Simulation summary

- pyrochlore Lu₂O₇Sn₂, F-on-O substitution (FO): the study of a defect in HSE06 (with r²SCAN's lattice and size correction) impurity donor depth below the bottom of the conduction band with the HSE06 hybrid functional 0.61 eV, HSE06 defect acceptor level above the VBM 3.88 eV, HSE06 depth of the defect's deepest level from the nearer band edge 0.61 eV